At the AM05 level, Cd2Hg4S3Se3 (space group Cm) shows a cell volume V of 659.4 Å³, a number of atoms in the cell of 24 and a volume per atom of 27.48 Å³.
At the r2SCAN+D3(BJ) level, TaPtSe3Te (space group Cm) shows a cell volume V of 282.4 Å³ and a number of atoms in the cell of 12.